DFT results

r2SCAN run on CoPt in P4/nmm finished: second-order elastic constant C11 = 393 GPa, second-order elastic constant C12 = 109 GPa, second-order elastic constant C13 = 212 GPa, second-order elastic constant C33 = 314 GPa, second-order elastic constant C44 = 115 GPa, second-order elastic constant C66 = 78.1 GPa
r2SCAN+rVV10 run on Ca9Bi3N2 in P-3m1 finished: average imaginary part of the interband relative permittivity (800–2500 nm) = 5.8
r2SCAN+U shifted to the HSE06 gap run on Ba3ZrV2O9 in C2 finished: calculated onset energy in excess of the band gap Eg = 0.41 eV, threshold energy for direct absorption of 10 per micrometer = 3.00 eV, 589 nm absorption coefficient due to k-conserving transitions = 0.00 per μm, photovoltaic efficiency limit of a 0.5 μm film from direct optical transitions = 4.3 %
r2SCAN+U run on SrNi2F8 in C2, at 600 K finished: lattice thermal conductivity κL in the a direction = 1.0 W m⁻¹ K⁻¹, lattice thermal conductivity along the b axis = 1.3 W m⁻¹ K⁻¹, phonon thermal conductivity parallel to c = 1.6 W m⁻¹ K⁻¹
PBEsol run on LiAg2TaSe4 in I-4 (remark: doubtful) finished: electron effective mass = 0.78 m0
r2SCAN+rVV10 run on Cs3InP2 in P-1 finished: hole effective mass mh* at 10° from [100] = 0.96 m0, hole mass 13° off the (010) normal = 7.8 m0
HSE06 + spin-orbit coupling run on GaF3 in Cmcm, holes (remark: The holes are so heavy that they may hop rather than move in bands, which the calculation assumes) finished: maximum power factor per unit relaxation time (PF/τ) at 300 K = 6.8 ×10¹⁰ W/(m K² s), maximum power factor per unit relaxation time (PF/τ) at 600 K = 9.1 ×10¹⁰ W/(m K² s), maximum power factor per unit relaxation time (PF/τ) at 900 K = 9.9 ×10¹⁰ W/(m K² s)
HSE06 run on C7H10NO6P in P-1 finished: calculated band gap Eg = 4.68 eV
r2SCAN+rVV10 run on Pm-3m TmIn3(111) grown on P-3m1 ZrSe2(0001) finished: closest atomic contact across the interface = 2.92 Å, interfacial dipole shift = -1.15 eV
r2SCAN+rVV10 run on Li6GeI8 in Fm-3m finished: average net Bader charge per Li atom = 0.91 e, average net Bader charge per Ge atom = 0.75 e, average net Bader charge per I atom = -0.78 e
r2SCAN+rVV10 run on MgGa2Se2S2 in R-3m, self-trapped hole finished: energy gain upon self-trapping = 0.06 eV, energy level above the valence band maximum = 0.75 eV, strain energy of the distorted lattice = 0.69 eV
r2SCAN run on SrNb2Se4 (010) in P2_12_12_1 (remark: may be polar) finished: surface energy = 0.99 J/m2
r2SCAN run on AgGaO2 in I-42d finished: static dielectric constant ε0 = 11.9
r2SCAN with HSE06 band edges run on Sr2GeO4 in Pna2_1, point defect As_Ge, site 4a at 0.02 0.27 0.65 finished: (+/−) defect level above the top of the valence band = 3.91 eV, (+/−) defect level below the bottom of the conduction band = 1.56 eV
r2SCAN+U run on AgNi3Fe2O4(BO3)2 in P21/c finished: formation energy from the elements = -1.64 eV atom⁻¹
r2SCAN run on BaMg2Au2Ga2 in R-3m finished: mean Ba Bader volume = 29.6 Å³, mean Mg Bader volume = 6.8 Å³, mean Au Bader volume = 36.2 Å³, mean Ga Bader volume = 23.5 Å³
PBEsol run on La3AgAl3Ge2 in P-62m finished: frequency of the lowest Γ-point optical mode (negative values denote imaginary frequencies) = 64.12 cm⁻¹, basal-plane resistivity due to electron-phonon scattering at 300 K = 96.94 μΩ·cm, c-axis resistivity due to electron-phonon scattering at 300 K = 191.7 μΩ·cm, electron-phonon mass enhancement parameter λ = 0.793, mean free path of electrons at 300 K = 2.807 nm
HSE06 + spin-orbit coupling run on Cu2HgSiTe3S in Cm, electrons in the conduction band finished: maximum PF/τ at 300 K with a Seebeck coefficient of at least 100 μV/K in magnitude = 2.1 ×10¹⁰ W/(m K² s), maximum PF/τ at 600 K with a Seebeck coefficient of at least 100 μV/K in magnitude = 8.6 ×10¹⁰ W/(m K² s), maximum PF/τ at 900 K with a Seebeck coefficient of at least 100 μV/K in magnitude = 20 ×10¹⁰ W/(m K² s)
r2SCAN run on CaAu in Pnma finished: second-order elastic constant C44 = 28.1 GPa, second-order elastic constant C55 = 19.8 GPa, second-order elastic constant C66 = 30.6 GPa
r2SCAN run on La3EuZr4O14 in R-3m finished: me* (∥ ab) = 13 m0
HSE06 run on Li2CeYF8 in I-4 finished: maximum absolute local magnetic moment on Ce (atomic-sphere integration) = 0.94 Bohr magnetons
r2SCAN+U and HSE06 run on YVF5 in C2/c finished: largest ωLO among the polar modes = 635 cm⁻¹
r2SCAN run on ordered Ba0.5Ca0.5RuO4 in R-3 finished: rms vibrational amplitude of oxygen in the c direction at 298 K = 0.145 Å, u_rms of O perpendicular to c at 298 K = 0.139 Å
r2SCAN+rVV10 run on Pm-3m LaMg(100) on Fm-3m CaTe(100) finished: closest atomic contact across the interface = 3.20 Å, interfacial dipole shift = -0.21 eV